With r2SCAN meta-GGA, we obtain for tetragonal YZrPd2 (P4/mmm) a permittivity at 633 nm (ε1) of -5.2 and a permittivity at 633 nm (ε2) of 13.
With r2SCAN meta-GGA, we obtain for orthorhombic Ba4Pd3Pt (Pmm2) a permittivity at 633 nm (ε1) of 4.0 and a permittivity at 633 nm (ε2) of 11.
Calculations on tetragonal CrFe2Ir (I-4m2) with r2SCAN meta-GGA yield a permittivity at 633 nm (ε1) of 5.1 and a permittivity at 633 nm (ε2) of 36.
With r2SCAN meta-GGA, we obtain for cubic VCrCoGa (F-43m) a permittivity at 633 nm (ε1) of 22 and a permittivity at 633 nm (ε2) of 27.
Calculations on rhombohedral AgAuSn2 (R3m) with r2SCAN meta-GGA yield a permittivity at 633 nm (ε1) of -25 and a permittivity at 633 nm (ε2) of 16.
Calculations on HfNbFe2 (P4/mmm) with r2SCAN meta-GGA yield a permittivity at 633 nm (ε1) of 5.4 and a permittivity at 633 nm (ε2) of 28.
With r2SCAN meta-GGA, we obtain for monoclinic Sc2ZnSi2 (C2/m) a permittivity at 633 nm (ε1) of 5.9 and a permittivity at 633 nm (ε2) of 18.
With r2SCAN meta-GGA, we obtain for orthorhombic Ni2S (Cmc21) a permittivity at 633 nm (ε1) of 4.8 and a permittivity at 633 nm (ε2) of 18.